Computed values

Zr2Rh2Sn (P4/mbm) was studied in DFT (r2SCAN), where its L* value equals 78, its CIELAB a* (+ red, − green) equals 0.00, its b* equals 3 and its CIE 1976 a,b chroma equals 3.
Within DFT (r2SCAN), DyWO4Cl (C2/m) is found to have a dimensionless Fröhlich coupling strength for electrons of 3.82, an electron polaron binding energy of 182 meV, a polaron-renormalized electron effective mass of 3.3 m₀ and an average energy of the polar longitudinal-optic modes of 45 meV.
Within r2SCAN+rVV10 and r2SCAN, monoclinic Ag₂CdSiTeSe₃ (Cm, monoclinic) is found to have an average energy of the polar longitudinal-optic modes of 21 meV.
Within DFT (r2SCAN), tetragonal La₂Pt₄Al₃Si (P-4m2, tetragonal) is found to have a L* value of 75, a CIELAB a* (+ red, − green) of 3, a b* of 0.00 and a CIE 1976 a,b chroma of 3.
tetragonal La₄ScMg (P4/mmm, tetragonal) was studied in DFT (r2SCAN), where its Drude plasma energy ħΩ_p equals 3.26 eV, its Fermi velocity vF (rms) equals 3.94 ×10⁵ m/s, its resistivity–mean free path product (ρλ) equals 19.0 ×10⁻¹⁶ Ω m², its ħω_p,min equals 2.42 eV, its largest principal value of ωp equals 3.60 eV and its best-axis ρλ equals 15.7 ×10⁻¹⁶ Ω m².
Within DFT (r2SCAN), orthorhombic TiTa₂Rh₅ (Pbam, orthorhombic) is found to have an absorption cross section per unit volume of a small sphere in water from 400 to 700 nm of 7.5 μm²/μm³ and an absorption cross section per unit volume of a small sphere in water from 700 to 1350 nm of 3.5 μm²/μm³.
Within DFT (r2SCAN), Sc8Ni2Rh (C2/m) is found to have a formation enthalpy of -0.39 eV/atom.
rhombohedral Pb₃Cd₂SeTe₄ (R-3m, rhombohedral) was studied in MACE-MPA-0 (machine-learned potential), where its minimum optical phonon frequency ω_min at the Γ point (imaginary modes negative) equals 22.86 cm^-1.